r2SCAN+rVV10 run on Sm3GaO6 in Cmc21 finished: unit cell volume = 564.4 Å³, number of atoms in the cell = 40
WC run on orthorhombic Hf2N2Te in Immm, orthorhombic finished: unit cell volume = 187.6 Å³, number of atoms in the cell = 10
r2SCAN run on monoclinic Ca3Hg2P4 in C2/m, monoclinic finished: unit cell volume (18 atoms) = 400.2 Å³, volume per atom = 22.24 Å³
rigid-ion Morse (force field) run on cassiterite (O2Sn) finished: unit cell volume (6 atoms) = 71.80 Å³
HSE06 run on orthorhombic CuIr2Pd in F222, orthorhombic finished: unit cell volume (16 atoms) = 217.7 Å³
HSE06 run on MnCo5Pt2 in I4/mmm finished: unit cell volume = 212.8 Å³, number of formula units Z = 2, volume per atom = 13.30 Å³
r2SCAN run on cubic Laves phase Ir2Y finished: unit cell volume (24 atoms) = 428.5 Å³
SevenNet-0 (machine-learned potential) run on triclinic ordered YInSe1.5S1.5 in P1, triclinic finished: unit cell volume = 264.3 Å³, number of atoms in the cell = 10, volume per atom = 26.43 Å³
PBE run on KBBF (BBe2F2KO3) finished: unit cell volume (hexagonal axes, 27 atoms) = 335.6 Å³
PBE run on MgO2 in Pa-3 finished: unit cell volume (12 atoms) = 117.2 Å³
HSE06 run on LaIn2HgSi in I4mm finished: unit cell volume (Z = 2) = 248.8 Å³
MACE-MPA-0 (machine-learned potential) run on orthorhombic Ag4CaP2 in Cmmm, orthorhombic finished: unit cell volume = 262.0 Å³, number of atoms in the cell = 14